Computed values

At the r2SCANh level, K3Bi2(BO3)3 in P21/c shows a magnetic moment of 0.00 μB/formula unit.
At the LAK level, L11 NiCu in R-3m (remark: doubtful; other calculations of this phase find no net moment) shows a total spin moment per formula unit of 0.55 μB.